First-principles data

r2SCAN + SOC gives hole carriers in Al3BN4 (No. 8) a Seebeck coefficient at 300 K and a carrier concentration of 1e+18 cm⁻³ of 611 μV K⁻¹, a Seebeck coefficient at 300 K and a carrier concentration of 1e+19 cm⁻³ of 414 μV K⁻¹, a Seebeck coefficient at 300 K and a carrier concentration of 1e+20 cm⁻³ of 231 μV K⁻¹ and a Seebeck coefficient at 300 K and a carrier concentration of 1e+21 cm⁻³ of 97 μV K⁻¹.
PBE0 gives the vacancy–Ge complex (VZr–GeZr) in monoclinic ZrO2 (remark: Ge_Zr–v_Zr(-4) may not be converged) a metastable transition level ε(4-/5-) measured from the VBM of 4.75 eV.
r2SCAN+rVV10 predicts that PbMgF4 (010) (No. 36) has a surface semi-local DFT electron affinity (EA) of 2.73 eV and a surface ionization potential (semilocal DFT) of 8.16 eV.
r²SCAN predicts that YbPd3B (No. 221) (remark: elastically unstable) has a volumetric mass density of 10.7 g/cm³.